Computed values

compound & method & conduction band offset of InAs with respect to GaAs$_{0.125}$Sb$_{0.875}$ [eV] & valence band offset of GaAs$_{0.125}$Sb$_{0.875}$ with respect to InAs [eV] & calculated bandgap of GaAs$_{0.125}$Sb$_{0.875}$ [eV] & calculated bandgap of InAs [eV] \\
\hline
GaAs0.125Sb0.875/InAs on InAs(001) & HSE06 with spin–orbit coupling & -0.731 & 0.543 & 0.487 & 0.300 \\